crystal  symmetry  functional  avg. distance from P to its 4 NNs [angstrom]
CdAsP  I2_12_12_1  DFT-r2SCAN  2.475